Simulation summary

* crystalline NbTiN2 deposited on a-Al2O3, with 2 interfacial O atoms per nm²: DFT-r2SCAN (remark: a learned potential made the glass) separated-electrode WF 4.519 eV, unrelaxed work of separation 2.671 J/m²
* crystalline OsRu deposited on a-ZrO2: DFT-r2SCAN (remark: a learned potential made the glass) separated-electrode WF 5.183 eV, unrelaxed work of separation 1.502 J/m²
* Cu3Hf deposited on a-HfO2: DFT-r2SCAN (remark: a learned potential made the glass) separated-electrode WF 3.851 eV, unrelaxed work of separation 2.344 J/m²
* Zn3Sn deposited on a-HfSiO4: DFT-r2SCAN (remark: a learned potential made the glass) separated-electrode WF 4.22 eV, unrelaxed work of separation 0.310 J/m²
* FeSi3 deposited on a-ZrO2: DFT-r2SCAN (remark: a learned potential made the glass) separated-electrode WF 4.76 eV, unrelaxed work of separation 1.49 J/m²